Simulation summary

PBEsol run on ZrO2: monoclinic ZrO2 with 3 C and 1 H added, and 2 O removed, in charge state +1, structure ff0d18 finished: energy from the start = -0.13 eV
DFT (PBE) run on HfNiPH (Pnma, No. 62) finished: density = 9.99 g/cm³, energy above competing phases = 121 meV/atom, cohesive energy = 4.91 eV/atom, states at Fermi level = 0.24 per eV per atom
HSE06 hybrid DFT run on BaPbSnO3 (P21/m, No. 11) finished: computed least direct gap = 1.64 eV, computed band gap with spin-orbit coupling = 1.28 eV
HSE06 hybrid DFT run on BaHgSn (P63mc, No. 186) finished: computed band gap = 0.0 eV